Simulation summary

With MS2, we obtain for NaCl-type AgI a volume of the conventional unit cell (8 atoms) of 222.0 Å³.
Calculations on Mg4AsBr5 (P-62m, No. 189) with SCAN yield a volume of the conventional unit cell of 285.7 Å³ and a number of atoms in the cell of 10.
With PBEsol, we obtain for ZrSnSe4 (Cmmm) a volume of the conventional unit cell of 318.7 Å³, a number of formula units Z of 2 and a volume per atom of 26.56 Å³.
With PET-OMat-S (machine-learned potential), we obtain for Pt2Mo5Ta (P-4m2, No. 115) a volume of the conventional unit cell (Z = 1) of 127.8 Å³.
Calculations on Li7Pt (Fm-3m, No. 225) with PBEsol yield a volume of the conventional unit cell of 485.1 Å³ and a number of formula units Z of 4.
With PET-OMat-S (machine-learned potential), we obtain for Nb2Cu (P4/mmm) a volume of the conventional unit cell (Z = 1) of 54.83 Å³.
Calculations on GaCuAuMg (F-43m, No. 216) with SG4 yield a volume of the conventional unit cell (16 atoms) of 243.5 Å³.
With GFN1-xTB (tight binding), we obtain for Al3Ga5P4As4 (Cm, No. 8) a volume of the conventional unit cell of 718.8 Å³ and a number of formula units Z of 2.
Calculations on GaInMg5Ca (C2/c, No. 15) with PBEsol (remark: doubtful: the k-mesh, or the interpolation on it, may be too coarse) yield a volume of the conventional unit cell (Z = 4) of 744.4 Å³.
With PBEsol, we obtain for CsCl-type TlI (Pm-3m, No. 221) a volume of the conventional unit cell (Z = 1) of 70.40 Å³.
Calculations on PdBaSi3 (I4mm, No. 107) with PBEsol yield a volume of the conventional unit cell of 192.6 Å³ and a number of formula units Z of 2.
Calculations on SrCaGa2Si2 (P63/mmc) with r²SCAN yield a volume of the conventional unit cell of 272.0 Å³ and a number of atoms in the cell of 12.
With r²SCAN, we obtain for SrGe2 (P6/mmm, No. 191) a volume of the conventional unit cell (3 atoms) of 77.30 Å³.
Calculations on Sn6PdCa (P4/mmm, No. 123) with PBEsol yield a volume of the conventional unit cell (Z = 1) of 217.7 Å³.
With PBEsol, we obtain for Sn2SeTe (R-3m) a volume of the conventional unit cell (hexagonal axes) of 343.1 Å³ and a number of atoms in the cell of 12.
With LDA, we obtain for BAs (P63/mmc, No. 194) a volume of the conventional unit cell (Z = 2) of 70.56 Å³.
Calculations on NiMn3TiZr (R3, No. 146) with r²SCAN yield a volume of the conventional unit cell (hexagonal axes) of 1079 Å³ and a number of formula units Z of 12.
Calculations on Pt3Ru (Pm-3m, No. 221) with LDA yield a volume of the conventional unit cell of 57.14 Å³ and a number of atoms in the cell of 4.
Calculations on AlFe2 (P-3m1, No. 164) with HSEsol yield a volume of the conventional unit cell (Z = 1) of 37.18 Å³ and a volume per atom of 12.39 Å³.
With optB86b-vdW, we obtain for PbCa2Sb2 (Immm, No. 71) a volume of the conventional unit cell of 298.8 Å³ and a number of atoms in the cell of 10.
Calculations on SnGeO4 (Cmmm) with SevenNet-l3i5 (machine-learned potential) yield a volume of the conventional unit cell of 133.8 Å³ and a number of formula units Z of 2.
With r2SCAN+U, we obtain for Ti5LiK2O12 (P1, No. 1) a volume of the conventional unit cell of 263.6 Å³ and a number of formula units Z of 1.
With SevenNet-l3i5 (machine-learned potential), we obtain for Al3InN2P2 (R3m) a volume of the conventional unit cell (hexagonal axes) of 779.5 Å³, a number of atoms in the cell of 48 and a volume per atom of 16.24 Å³.
With r2SCAN+D3(BJ), we obtain for WNb3SSe7 (P3m1) a volume of the conventional unit cell of 257.4 Å³ and a number of atoms in the cell of 12.
With r²SCAN, we obtain for antiperovskite ZnMn3N (Pm-3m, No. 221) a volume of the conventional unit cell of 61.30 Å³, a number of formula units Z of 1 and a volume per atom of 12.26 Å³.
With OFR2, we obtain for Au2Ho (I4/mmm, No. 139) a volume of the conventional unit cell (6 atoms) of 120.0 Å³ and a volume per atom of 20.00 Å³.
Calculations on ordered In0.25Ga0.75Te0.5Se0.5 (P3m1, No. 156) with PBE+D4 yield a volume of the conventional unit cell of 225.8 Å³ and a number of atoms in the cell of 8.
With BEEF-vdW, we obtain for ordered Sn0.25Ge0.75Se2 (C2, No. 5) a volume of the conventional unit cell of 748.4 Å³ and a number of atoms in the cell of 24.
Calculations on PuCs2Br4Cl2 (C2/m, No. 12) with r2SCAN+rVV10 yield a volume of the conventional unit cell of 624.8 Å³ and a number of atoms in the cell of 18.
With r²SCAN, we obtain for ordered Ba0.5Ca0.5SnO3 (P4/mmm, No. 123) a volume of the conventional unit cell (10 atoms) of 135.1 Å³.
Calculations on Pb2SrBa3S8 (C2, No. 5) with r²SCAN yield a volume of the conventional unit cell of 849.4 Å³ and a number of formula units Z of 2.
With r²SCAN, we obtain for Ni4Mn2Sr3As6 (I4/mmm, No. 139) a volume of the conventional unit cell of 583.8 Å³ and a number of atoms in the cell of 30.